Computed values

| crystal | symmetry | method | remark | net magnetic moment [μB per formula unit] |
|---|---|---|---|---|
| BaSrB12O8N8 | C2 | HSE | - | 0.00 |
| Fr2NiF4 | I4/mmm | r2SCAN+U | - | 0.00 |
| Mn7O12 | P-1 | r2SCAN+U | - | 25.00 |
| ErFeGa5 | P4/mmm, tetragonal | r²SCAN | another spin order may be lower | 3.84 |
| Ti3Ag3Pd2 | R-3m, rhombohedral | r²SCAN | another spin order may be lower | 2.74 |
| Hf3CdC | Pm-3m, cubic | GGA-PBE | - | 0.00 |
| Cs4IrS4 | C2/m | HLE17 | not the ground state | 3.00 |
| Cu2HgGeSe3S | Cm, monoclinic | r2SCAN+rVV10 | - | 0.00 |
| Cd2P2Se6 | P-31c | r2SCAN+rVV10 | - | 0.00 |
| Zr3TeO8 | P21/c, monoclinic | r²SCAN | - | 0.00 |
| FeGe | P63/mmc | r²SCAN | - | 0.00 |
| Ba2LaReO6 | I4/m, tetragonal | HSE | - | 0.00 |
| Li2GeIrO6 | Pnn2 | r²SCAN | - | 0.00 |
| cesium cobalt trichloride | R-3m, rhombohedral | GGA-PBEsol | not the ground state | 3.00 |
| PtMoO4 | P4/n, tetragonal | r2SCAN+U | - | 0.00 |
| Y2ZnSbBr | R-3m, rhombohedral | r²SCAN | the magnetic order is undecided | 0.23 |